* cubic IrNiSr2O6 [Fm-3m, #225]: r²SCAN+U electron density-of-states effective mass 4.9 m_e, effective density of states for electrons at T = 300 K 2.8e+20 cm⁻³, energy separation to the next conduction band of the same spin 0.00 eV, effective mass (holes) 2.0 m_e, hole density-of-states effective mass 3.7 m_e, hole effective density of states (Nv) at 300 K 1.8e+20 cm⁻³